First-principles data

Task: estimate the HSE06 result for Ca3AlAsO3 (space group P6_3/mmc, No. 194).
Answer: computed minimum direct band gap 1.629 eV

Q: What does evGW0@r2SCAN give for the scandium gold germanide ScAuGe (space group F-43m, No. 216) (ε_[111] = -1.6%, uniaxial)?
A: The computed minimum direct band gap is 0.956 eV.